Calculated properties

r²SCAN with HSE06 band edges predicts that interstitial H in AuAsOS (P21) (in the growth that favours it most) has a formation energy (charge +1, Fermi level at VBM) of -0.11 eV and a formation energy (charge -1, Fermi level at VBM) of 3.02 eV.
r²SCAN + spin-orbit coupling predicts that conduction electrons in Sr2Al2GeO7 (#4) has a thermoelectric power (TEP) at 600 K with doping of 1e+18 per cubic centimetre of -480 uV/K, a thermoelectric power (TEP) at 600 K with doping of 1e+19 per cubic centimetre of -285 uV/K and a thermoelectric power (TEP) at 600 K with doping of 1e+20 per cubic centimetre of -115 uV/K.
r²SCAN predicts that Y4NiGa12 (#229) has an ω_p of 3.42 eV, a r.m.s. Fermi speed of 6.36 ×10⁵ m/s and a figure of merit ρ_0λ of 28.7 ×10⁻¹⁶ Ω m².
LAK predicts that WGa2 (#63) (fixed WAl2 cell) has a density of states within about 0.2 eV of the Fermi energy of 0.206 states/eV per atom.
r²SCAN predicts that the (210) facet of rock-salt magnesium sulfide (#225) (terminated by half a layer of MgS, with MgS beneath) has a lowest empty surface level below the bottom of the conduction band of 0.25 eV and a tensile surface stress τ averaged over in-plane directions of 1.0 N/m.
r²SCAN gives the (10-10) facet of SrLaGa4 (#191) (terminated by half a layer of SrLa, with 2 Ga beneath) a tensile surface stress τ averaged over in-plane directions of -0.1 N/m.
r²SCAN+rVV10 predicts that YScO3(110) on PdF4(100) has a work of separation of 1.94 J m-2, a shortest interatomic distance across the interface of 1.99 Å and an interfacial dipole shift of -2.71 eV.
r²SCAN+rVV10 predicts that Fm-3m Ir2P(100) on R-3 CaSnF6(11-20) has a shortest interatomic distance across the interface of 2.13 Å and an interfacial dipole shift of 0.498 eV.